Computed values

At the r2SCAN+rVV10 level, TlAgTeBr6 (P312) shows a closest Te–Br contact distance of 2.73 angstrom, a closest Ag–Br contact distance of 2.85 angstrom and a closest Tl–Br contact distance of 3.23 angstrom.
According to r2SCAN+rVV10, TlGa3Cl8 (C2/m) has a conduction-band effective mass at 8° from [101] of 1.2 mₑ, an electron mass parallel to the b-axis of 1.4 mₑ and a conduction-band effective mass at 7° from [10−1] of 1.5 mₑ.
According to vdW-DF2, orthorhombic copper germanate (No. 51) ((001) biaxial strain, ε = +1%) (remark: not the ground state) has a magnetic moment of 0.0 μB/atom.
According to r2SCAN with HSE06 band edges, an Al-site vacancy (VAl) in monoclinic Al2Ca4Si2O11 (No. 5) (in the growth limit that most favours this defect) (remark: further charges may be stable) has a defect formation energy ΔH_D,q (q = +2, E_F = E_V) of 3.30 eV, a defect formation energy ΔH_D,q (q = +1, E_F = E_V) of 3.77 eV, a defect formation energy ΔH_D,q (q = 0, E_F = E_V) of 5.12 eV, a defect formation energy ΔH_D,q (q = -1, E_F = E_V) of 6.63 eV, a defect formation energy ΔH_D,q (q = -2, E_F = E_V) of 7.64 eV and a defect formation energy ΔH_D,q (q = -3, E_F = E_V) of 9.94 eV.
At the r²SCAN level, orthorhombic Ga3Ag5 (No. 25) shows a closest Ag–Ga contact distance of 2.82 angstrom and a nearest-neighbour spacing d(Ag–Ag) of 2.87 angstrom.
At the M06-SX level, monoclinic NbYPb2O6 (No. 12) (keeping the Pb2LaNbO6 lattice) shows an absorption edge at α = 10 μm⁻¹ of 4.554 eV, a R at 589 nm of 16.50 %, a n at 589 nm of 2.368, a k at 589 nm of 0.000, a n at 193 nm of 2.232 and a k at 193 nm of 1.467.
According to r2SCAN+rVV10, an electron trapped by its own lattice distortion in tetragonal tungsten(VI) oxytetrabromide (No. 79) (remark: no self-trapped carrier was found) has a polaron binding energy of 0.00 eV.
At the r²SCAN level, orthorhombic NiErSi2 (No. 63) shows a mean Er Bader volume of 15.0 Å^3, a mean Ni Bader volume of 14.7 Å^3 and a mean Si Bader volume of 16.7 Å^3.